Simulation summary

formula; space group; theory; PBEsol specific heat at constant pressure at room temperature [J/(mol K)]; measured
Zr3IrTe3; P63/m; PBEsol, quasi-harmonic to first order, at constant pressure, with the electrons' part, if any; 173.6; -
Hf₃Zr₃IrAl₂; P6̄2m; PBEsol, quasi-harmonic to first order, at constant pressure, with the electrons' part, if any; 222.3; -
SrSi2-type barium silicide (BaSi2); -; PBEsol, quasi-harmonic to first order, at constant pressure, with the electrons' part, if any; 69.9; -
tetragonal calcium wolframate (CaWO4); -; PBEsol, quasi-harmonic to first order, at constant pressure, with the electrons' part, if any; 115.2; heat capacity = 114.14 J/(mol K) (single crystal, 298 K)